Simulation summary

Calculations on La4Rh3 (I-43d) with DFT (r2SCAN) yield a root-mean-square displacement of La along one axis at 298 K of 0.113 angstrom and a root-mean-square displacement of Rh along one axis at 298 K of 0.149 angstrom.